## α-zirconium(II) iodide
r2SCAN+rVV10 results
remark: or more
largest principal value of the conduction-band effective mass tensor: 50 m_0

## WMoN (R3m)
DFT-PBEsol results
300 K lattice-scattering resistivity in the basal plane: 28.28 micro-ohm cm
phonon contribution to the c-axis resistivity at 300 K: 42.27 micro-ohm cm
electron-phonon mass enhancement parameter λ: 0.651
electron mean free path (EMFP) at 300 K: 3.604 nm

## double perovskite IrMgO6Pr2
DFT-r2SCAN results
compression modulus: 168 GPa

## Al2GaP3 (I-4m2), +1.6% uniaxial strain along [001]
DFT-PBEsol results
minimum optical phonon frequency ω_min at the Γ point (imaginary modes negative): 106.8 cm^-1
mean phonon thermal conductivity κph at a temperature of 300 K: 38.44 W/m·K
κ_lat ⊥ c at 300 K: 42.69 W/m·K
average κL at 300 K (isotopically pure): 39.23 W/m·K

## CdS2Zn (P-4m2), -1.2% biaxial strain in the (001) plane
PBEsol on HSE06 bands + SOC results
spherically averaged electron mobility μn (300 K): 401.2 cm²/Vs
electron mobility (strain-plane average, 300 K): 401.1 cm²/Vs
cross-plane electron mobility (normal to the strained plane, 300 K): 401.5 cm²/Vs
hole mobility at 300 K averaged over x, y and z: 48.70 cm²/Vs
300 K average hole mobility in the plane of the applied strain: 49.69 cm²/Vs
μh (300 K, perpendicular to the strained plane): 46.74 cm²/Vs

## K2WCl6 (C2/m)
r2SCAN+U results
largest atomic magnetic moment: 1.26 Bohr magnetons
μ_0M_s: 0.00 T
E(lowest non-FM order) − E(FM): -2 meV per magnetic atom

## distrontium nitride (P-3m1)
DFT-PBEsol results
formation enthalpy: -0.63 eV/atom

## C2VW (P-6m2)
DFT-r2SCAN results
formation enthalpy: -0.36 eV/atom

## FeRh3 (P6_3/mmc)
DFT-r2SCAN results
formation enthalpy: -0.10 eV/atom

## tetragonal thallium monoselenide
DFT-r2SCAN results
net magnetic moment μ: 0.00 μB/atom

## NpTc2 (I4_1/amd)
DFT-r2SCAN results
crystal density: 13.24 g/cm3
energy above the lowest-energy combination of other phases: 12 meV per atom
cohesion energy: 5.69 eV/atom
DOS at the Fermi level: 1.31 per eV per atom

## As2MgSn (P3m1)
DFT-PBE results
remark: doubtful
isotropic shear modulus μ (Hill approximation): 16.44 GPa
E_Hill: 43.76 GPa
elastic stiffness constant C11: 73.01 GPa
elastic stiffness constant C12: 42.26 GPa
elastic stiffness constant C13: 22.24 GPa
elastic stiffness constant C33: 71.69 GPa